DFT results

## hexagonal CsAs₄O₆Br (P6/mmm, no. 191)
r2SCAN+rVV10 results
E_hull: 0.0 meV/atom
crystal binding energy relative to isolated atoms: 4.09 eV atom⁻¹
theoretical density: 4.44 g/cm3

## MnFe2 (Cmcm)
MEAM (force field) results
frequency of the lowest Γ-point optical mode (negative values denote imaginary frequencies): 85.35 cm-1

## GaSb₀.₁₁₁P₀.₈₈₉ (F4̄3m, no. 216), substitutionally disordered alloy
r2SCAN+rVV10 results
mean first-shell distance R for Ga–Sb pairs: 2.57 Å
mean first-shell distance R for Ga–P pairs: 2.36 Å

## Pd6GaBi (P4/mmm)
r²SCAN results
Drude plasma energy ħΩ_p: 2.09 eV
Fermi-surface rms average of vF: 3.10 ×10⁵ m/s
λ × ρ0: 41.3 ×10⁻¹⁶ Ω m²
minimum unscreened plasma frequency: 2.02 eV
maximum plasma energy ħω_p: 2.13 eV
electrical resistivity times electron mean free path (ρ·λ) for transport along the best axis: 39.8 ×10⁻¹⁶ Ω m²

## a-Zn₀.₆₆W₀.₁₈Mg₀.₀₉Ga₀.₀₇O₁.₄
r2SCAN+rVV10 results
remark: a learned potential made the glass; this method failed its lab check; its conductivities tend to be low
AF thermal conductivity at room temperature: 0.663 W/m·K
thermal diffusivity D at room temperature: 0.262 mm²/s

## Rb3ScPu2Te6 (C2/m)
r2SCAN+rVV10 results
hole effective mass along the b axis: 0.32 m₀
valence-band hole effective mass at an angle of 6° to a: 0.92 m₀
m* of holes at 6° from the normal to (001): 4.7 m₀

## monoclinic Sr₂CdB₂O₆ (C2/m, no. 12)
r²SCAN results
calculated band gap Eg: 3.90 eV

## tetragonal NbZrAs (P4/nmm, no. 129)
PET-OMAD-S (machine-learned potential) results
frequency of the lowest Γ-point optical mode (negative values denote imaginary frequencies): 93.94 cm-1